Simulation summary

According to TASK, TiSnPtSe$_6$ (titanium tin platinum selenide) (#8) (remark: doubtful) has a CBM effective mass of 1.41 m_e.